We ran r2SCAN+rVV10 on GaBiY2S6 [P21/m] and found that its E_hull is 44 meV atom⁻¹, its atomization energy per atom is 4.77 eV/atom, its crystal density is 4.27 g/cc and its spin-orbit-corrected formation energy per atom is -1.463 eV/atom.

We ran r2SCAN meta-GGA on IrNi4Ta [F-43m] and found that its average spin moment per Ni atom including induced moments is 0.37 Bohr magnetons and its average spin moment per Ir atom including induced moments is 0.19 Bohr magnetons.

We ran r2SCAN+rVV10 on SnLa4SbTe2 [P2/m] and found that its nearest-neighbour La–Sn distance is 3.20 Å, its nearest-neighbour La–Sb distance is 3.22 Å and its nearest-neighbour La–Te distance is 3.29 Å.

We ran r2SCAN+rVV10 on TiK2I4Cl2 [C2/m] and found that its E_hull is 4 meV atom⁻¹, its atomization energy per atom is 3.22 eV/atom, its crystal density is 3.82 g/cc and its spin-orbit-corrected formation energy per atom is -1.518 eV/atom.

When BaRuIrO6 [P312] (at 600 K) is calculated with r2SCAN meta-GGA, the κ_lat is 2.6 W/(m·K), the isotope-pure lattice thermal conductivity (LTC) is 2.6 W/(m·K), the polycrystalline lattice thermal conductivity (100 nm grain size) is 2.3 W/(m·K), the lattice component of thermal diffusivity is 1.0 mm²/s, the heat capacity at constant volume (Cv) is 2.56 MJ/(m³ K) and the anharmonic phonon linewidth as a percentage of phonon frequency (weighted by heat capacity) is 3.3.

We ran DD-RSH-CAM on Sn on In's site in In2GeS4 [Pnma] (site 4c at 0.07 0.25 0.1) and found that its charge-state transition level (+/0) referenced to the VBM is 1.07 eV, its charge-state transition level (+/0) under the CBM is 0.36 eV, its charge-state transition level (0/−) referenced to the VBM is 1.18 eV and its charge-state transition level (0/−) under the CBM is 0.25 eV.

When BaSb2O6 [P-31m] is calculated with HSE06 hybrid DFT, the theoretical Eg^dir is 4.94 eV and the theoretical band gap with SOC is 4.83 eV.

We ran vdW-DF2 on CoLaPoO6 [P312] (remark: doubtful) and found that its directionally averaged hole effective mass (harmonic mean) is 2.719 mₑ.

We ran r2SCAN+rVV10 with HSE06 band edges on a substitutional Al impurity at the Mg site (Al_Mg) in Zn2MgTe3 [Cc] and found that its charge-state transition level (+/−) referenced to the VBM is 2.34 eV and its charge-state transition level (+/−) under the CBM is 0.24 eV.

We ran r2SCAN meta-GGA on SrB4Se7 [Pmn21] and found that its volume per atom is 19.3 A^3/atom.

When the tetragonal Cu2ZnSiTe4(001)/tetragonal AgAlS2(101) interface is calculated with r2SCAN+rVV10 with HSE06 band edges, the VBO (Cu2ZnSiTe4 − AgAlS2) is 1.44 eV and the CBO (Cu2ZnSiTe4 − AgAlS2) is -0.87 eV.

When mobile holes (h⁺) in MoV2O8 [Cmm2] is calculated with r2SCAN + SOC (remark: The undoped crystal's own electrons and holes change the coefficient by 10 μV/K or more up to 10¹⁸ per cm³ at 900 K, and the second set's often at heavier doping and lower temperature too. Those values hang on the gap, and on giving electrons and holes the same relaxation time. r2SCAN usually makes a gap too narrow. HSE06 gives these bands a gap of 2.12 eV), the S (300 K, doping 1e+18 cm⁻³) is 673 uV/K, the S (300 K, doping 1e+19 cm⁻³) is 475 uV/K, the S (300 K, doping 1e+20 cm⁻³) is 277 uV/K and the S (300 K, doping 1e+21 cm⁻³) is 88 uV/K.

We ran r2SCAN meta-GGA on AlTcMoB2 [Cmcm] and found that its crystal density is 7.50 g/cc, its energy relative to competing phases is 6 meV atom⁻¹, its atomization energy per atom is 6.09 eV/atom and its density of states at the Fermi level is 0.24 per eV per atom.

When CeO5Se [C2/c] is calculated with r2SCAN meta-GGA, the theoretical Eg^dir is 2.05 eV.

When Sn2ZrS3Se3 [P3m1] (+0.5% biaxial strain in the (0001) plane) is calculated with TASK, the theoretical smallest direct gap is 1.644 eV.

We ran r2SCAN+SOC on NiMg [P4/mmm] and found that its density of states within about 0.2 eV of the Fermi energy is 0.374 states/eV per atom.

When Y2Ni12Si7 [P-6] is calculated with r2SCAN meta-GGA, the shear elastic modulus is 68.9 GPa, the Young's modulus is 183 GPa, the Poisson's ratio ν is 0.33, the crystal density is 6.78 g/cc, the bulk modulus is 178 GPa and the universal elastic anisotropy index is 0.25.

When the (101) surface of SrAu2Al [Pnma] (ending in Sr over Au) is calculated with r2SCAN meta-GGA, the electron work function is 3.07 eV.

When Pt2NiAl3 [R3m] (+1% biaxial strain in the (11-20) plane, other dimensions held) is calculated with GGA-PBEsol, the density of states within about 0.2 eV of the Fermi energy is 0.476 states/eV per atom, the strain energy per atom is 3.106 meV atom⁻¹ and the average in-plane normal stress (+ tensile, − compressive) is 2.971 GPa.

When Cs2SiP2 [Ibam] is calculated with DD-RSH-CAM with spin-orbit coupling, the theoretical energy by which the lowest direct gap exceeds the band gap with the DD-RSH-CAM functional is 0.37 eV.

When Tl(0001) on top of Cu2O(111) is calculated with r2SCAN+rVV10 (remark: this method failed its lab check), the work of separation (WoS) is 1.15 J m⁻², the min(W_sep, 2γ_metal) is 0.94 J m⁻² and the Young's contact angle is 0 degrees.

When GaAuSeTe [R3m] (on the lattice of TlGaSeTe) is calculated with r2SCAN+D3(BJ), the density of states within about 0.2 eV of the Fermi energy is 0.536 states/eV per atom.

When Na3CdH5 [I4/mcm] is calculated with r2SCAN meta-GGA, the lowest Γ-point phonon frequency excluding acoustic modes (imaginary reported as negative) is -183.8 cm^-1, the average high-frequency dielectric constant is 3.354, the zero-frequency electronic refractive index (directional average) is 1.831 and the birefringence Δn (ne − no) is 0.021.

We ran r2SCAN meta-GGA on Mn3Se4 [Fd-3m] (remark: not the ground state) and found that its volume per atom is 22.4 A^3/atom.